First-principles data

formula	space group	system	functional	result
ZrTiHf2O8	Immm, no. 71	lattice fixed to that of ZrTiGe2O8	HSE06	calculated minimum vertical band gap 4.821 eV
RhPdSi2	Pmc21	-	r²SCAN	free-carrier plasma frequency 3.93 eV; rms Fermi velocity ⟨v_F²⟩^(1/2) 5.83 ×10⁵ m/s; ρλ 19.8 ×10⁻¹⁶ Ω m²; ħω_p,min 2.58 eV; maximum Drude plasma frequency 4.86 eV; ρλ product along the best axis 15.1 ×10⁻¹⁶ Ω m²